First-principles data

1. Si, under 8 GPa pressure: PBE (remark: doubtful) mean coefficient of linear thermal expansion at T = 300 K 0.579 ppm/K; vs observed: Si (diamond, Fd-3m) at ambient pressure: linear thermal expansion coefficient = 2.5 10⁻⁶/K (300 K)